compound & space group & method & result \\
\hline
RhPdSn2 & Pmc21 & r2SCAN & CIELAB lightness L* 79; redness (a*) 0.00; color parameter b* 4; chroma (C*$_{ab}$) 4 \\
orthorhombic PtSn$_4$ & Ccce & r2SCAN & formation enthalpy -0.22 eV per atom \\